SevenNet-l3i5 (machine-learned potential) gives K2TlCsS2 [Pmn21, No. 31] a unit cell volume of 411.7 Å³ and a number of formula units Z of 2.
r²SCAN+rVV10 gives Nb2TaSe5 [Cm, No. 8] a unit cell volume (32 atoms) of 653.8 Å³.
N12 gives Co3IrGeSi3 [R3, No. 146] a unit cell volume (hexagonal axes) of 280.2 Å³, a number of atoms in the cell of 24 and a volume per atom of 11.68 Å³.
PET-OMat-S (machine-learned potential) gives WTa2Pt [P4/mmm] a unit cell volume (4 atoms) of 67.89 Å³ and a volume per atom of 16.97 Å³.
PBE+D3(BJ) gives RbCl [Pm-3m] a unit cell volume of 60.79 Å³ and a number of formula units Z of 1.
vdW-DF predicts that rhombohedral BiBa2SbO6 has a unit cell volume (hexagonal axes, Z = 3) of 514.8 Å³.
HSE06+D3 predicts that GaS [R-3m, No. 166] has a unit cell volume (hexagonal axes, Z = 6) of 250.8 Å³.
r²SCAN+rVV10 gives GaNaTe2 [I4/mcm, No. 140] a unit cell volume (Z = 4) of 453.3 Å³.
r2SCAN meta-GGA gives SnAu [Fm-3m, No. 225] a unit cell volume (Z = 4) of 184.3 Å³.
vdW-DF-cx gives NiInCo [P3m1, No. 156] a unit cell volume of 42.85 Å³ and a number of atoms in the cell of 3.
GGA-PBE gives MgPb [R-3m] a unit cell volume (hexagonal axes, 6 atoms) of 161.3 Å³.
LAK predicts that chalcocyanite (CuSO4) has a unit cell volume of 275.5 Å³ and a number of formula units Z of 4.
DFT-LDA gives PbSe [I4/mmm, No. 139] a unit cell volume (Z = 2) of 108.2 Å³ and a volume per atom of 27.06 Å³.
r2SCAN meta-GGA predicts that AgFe2Y5 [I4/mcm, No. 140] has a unit cell volume (Z = 4) of 809.9 Å³ and a volume per atom of 25.31 Å³.
rMS-RPBEl gives InLa2Ge [Fm-3m, No. 225] a unit cell volume of 455.3 Å³, a number of formula units Z of 4 and a volume per atom of 28.46 Å³.
HSE06 hybrid DFT predicts that HfGa2BaO6 [R-3, No. 148] has a unit cell volume (hexagonal axes) of 449.3 Å³, a number of atoms in the cell of 30 and a volume per atom of 14.98 Å³.
r2SCAN meta-GGA gives Ta2KSe6 [C2/m, No. 12] a unit cell volume of 977.8 Å³ and a number of formula units Z of 4.
r²SCAN+rVV10 predicts that KTlHgS2 [P2/c] has a unit cell volume of 304.8 Å³ and a number of atoms in the cell of 10.
r²SCAN+rVV10 predicts that Sn2P2Se6 [P21/c] has a unit cell volume (20 atoms) of 516.8 Å³.
r²SCAN+rVV10 predicts that In4AsPN2 [P-42m] has a unit cell volume of 164.9 Å³ and a number of atoms in the cell of 8.
GGA-PBEsol predicts that Al4Pt2Cr [R-3m, No. 166] has a unit cell volume (hexagonal axes, Z = 3) of 317.3 Å³.
r²SCAN+SOC predicts that AgBa2LiBr6 [R3, No. 146] has a unit cell volume (hexagonal axes, 30 atoms) of 962.4 Å³ and a volume per atom of 32.08 Å³.
r²SCAN+rVV10 gives ordered Mg0.25Zn0.75Te0.25S0.5Se0.25 [Amm2, No. 38] a unit cell volume of 368.7 Å³ and a number of atoms in the cell of 16.
r2SCAN meta-GGA gives Al5InSbAs5 [Pmm2, No. 25] a unit cell volume of 296.6 Å³ and a number of formula units Z of 1.
r2SCAN meta-GGA gives Ag5MgCa4 [P4/mmm, No. 123] a unit cell volume of 236.1 Å³, a number of atoms in the cell of 10 and a volume per atom of 23.61 Å³.
BLYP gives Ca3Ga [Fm-3m] a unit cell volume (Z = 4) of 502.0 Å³ and a volume per atom of 31.38 Å³.
r2SCAN meta-GGA predicts that ZrRu2Ge [Fm-3m, No. 225] has a unit cell volume of 243.5 Å³ and a number of atoms in the cell of 16.
HSE06 hybrid DFT predicts that HfLi2K2S4 [C2/m, No. 12] has a unit cell volume of 385.9 Å³ and a number of formula units Z of 2.
TM predicts that K2CsAs [Fm-3m, No. 225] has a unit cell volume (Z = 4) of 549.7 Å³.
HSEsol predicts that Ru4Au5 [I4/mmm] has a unit cell volume of 274.5 Å³ and a number of atoms in the cell of 18.
r²SCAN+SOC predicts that InLa6Ge2 [P-62m, No. 189] has a unit cell volume of 278.7 Å³ and a number of atoms in the cell of 9.
PBE+D3(BJ) predicts that CuSb2GaSe5 [P3m1, No. 156] has a unit cell volume (9 atoms) of 201.4 Å³ and a volume per atom of 22.38 Å³.